DFT results

| Compound | Space group | System | Functional | Mixing energy [meV atom⁻¹] | Regular-solution coefficient of the mixing energy [eV per shared site] | Theoretical density [g/cm3] | (V − V<sub>Vegard</sub>)/V<sub>Vegard</sub> [%] |
|---|---|---|---|---|---|---|---|
| Al<sub>x</sub>Ga<sub>1−x</sub>P (x = 0.892) | F-43m, No. 216 | configurationally random alloy | r2SCAN meta-GGA | 1.1 | 0.023 | 2.53 | 0.0 |
| Sc0.5Y0.5VO4 | I41/amd | random alloy | r2SCAN meta-GGA | 10.2 | 0.245 | 4.02 | 0.1 |
| W(S<sub>1−x</sub>Te<sub>x</sub>)<sub>2</sub> (x = 0.0605) | R3m, No. 160 | configurationally random alloy | r2SCAN+rVV10 | 9.0 | 0.238 | 7.67 | 1.1 |
| Sr0.75Ba0.25WO4 | I41/a | random alloy | r2SCAN meta-GGA | 5.5 | 0.176 | 6.33 | 0.1 |
| B<sub>x</sub>Ga<sub>1−x</sub>P (x = 0.969) | F-43m, No. 216 | configurationally random alloy | r2SCAN meta-GGA | 28.6 | 1.920 | 3.04 | 0.0 |
| ZnSn<sub>x</sub>Si<sub>1−x</sub>P<sub>2</sub> (x = 0.625) | I-42d, No. 122 | configurationally random alloy | r2SCAN meta-GGA | 16.5 | 0.282 | 4.16 | 0.0 |
| Ru<sub>x</sub>Ni<sub>1−x</sub>Si (x = 0.25) | P2<sub>1</sub>3, No. 198 | configurationally random alloy | r2SCAN meta-GGA | -44.9 | -0.479 | 7.00 | -0.2 |
| Bi2Fe2Al2O9 | Pbam | random alloy | r2SCAN+U | 12.5 | 0.188 | 6.30 | 0.0 |